First-principles data

According to r²SCAN, K2Zr3OF12 (R-3m) has a cell volume (hexagonal axes, Z = 6) of 1472 Å³.

According to r²SCAN+rVV10, C21H14BrNO (P-1, #2) has a cell volume (76 atoms) of 766.1 Å³.

At the rVV10 level, MnAsS4 (C2/m, #12) shows a cell volume (12 atoms) of 235.6 Å³.

According to vdW-DF2, LaRuIrP2 (I-4m2) has a cell volume of 197.8 Å³ and a number of formula units Z of 2.

At the MACE-MPA-0 (machine-learned potential) level, Sr2AsNbTe6 (P-3m1, #164) shows a cell volume (Z = 1) of 331.7 Å³ and a volume per atom of 33.17 Å³.

At the MS-PBEl level, PdNiSi (P4/nmm, #129) shows a cell volume of 74.84 Å³ and a number of formula units Z of 2.

According to MACE-MPA-0 (machine-learned potential), GaCdLiTe3 (Cm, #8) has a cell volume of 390.1 Å³ and a number of formula units Z of 2.

At the PBEsol level, Al2Ni3LiHf2 (P3m1, #156) shows a cell volume of 114.8 Å³ and a number of atoms in the cell of 8.